Calculated properties

compound  space group  case  functional  result
MgHgTe2  R3m  sodium substitutional on magnesium  the study of a defect (r²SCAN+rVV10, against HSE06's band edges)  defect formation energy E_f (EF at midgap, most favorable chemical potentials) 0.64 eV; defect formation energy E_f (most stable site, EF at mid-gap, growth conditions favoring the defect) 0.64 eV
MgHg2S3  Imm2  sodium substitutional on mercury  the study of a defect (r²SCAN+rVV10, against HSE06's band edges)  defect formation energy E_f (EF at midgap, most favorable chemical potentials) 0.64 eV
MgZn3Te4  I-42m  Li on Zn's site  the study of a defect (r²SCAN, against HSE06's band edges, with one trapped carrier's self-interaction removed)  defect formation energy E_f (EF at midgap, most favorable chemical potentials) -0.03 eV
orthorhombic Zr3N4  -  indium substitutional on zirconium  the study of a defect (r²SCAN, against HSE06's band edges)  defect formation energy E_f (EF at midgap, most favorable chemical potentials) 2.28 eV